formula  space group  theory  remark  result
amorphous Sn50In30Ge20 oxide  -  r²SCAN+rVV10  a learned potential made the glass  mass per unit volume 6.308 g/cm3; elastic modulus 109.878 GPa; average coordination number of the cations 5.597; average distance between bonded atoms 2.054 Å; formation energy relative to the pure elements -1.753 eV atom⁻¹
amorphous silicon magnesium oxynitride (Mg/(Si+Mg) = 0.27, N/(N+O) = 0.69)  -  r²SCAN+rVV10  a learned potential made the glass  volumetric mass density 2.92 g/cm3
orthorhombic Sc-Mn-Fe-Ru compound Sc2MnFeRu2  Ama2  DFT-r2SCAN  -  crystal density 7.08 g/cm3; ΔE vs. competing phases 46 meV per atom; energy of cohesion 5.10 eV atom⁻¹; DOS at E_F 0.91 per eV per atom
orthorhombic magnesium nickel oxide (Mg2NiO4)  Imma  r²SCAN+U  -  crystal density 4.05 g/cm3; ΔE vs. competing phases 95 meV per atom
a-Ge0.24Te0.44Se0.32  -  r²SCAN+rVV10  a learned potential made the glass  volumetric mass density 4.91 g/cm3
AuSe3  P-1  optB86b-vdW  -  crystal density 7.89 g/cm3; ΔE vs. competing phases 25 meV per atom; DOS at E_F 0.22 per eV per atom
orthorhombic La-Fe compound La4Fe  Fdd2  DFT-r2SCAN  -  crystal density 5.88 g/cm3
tetragonal cesium magnesium fluoride (Cs3Mg2F7)  I4/mmm  DFT-r2SCAN  -  crystal density 4.76 g/cm3; ΔE vs. competing phases 27 meV per atom; energy of cohesion 4.36 eV atom⁻¹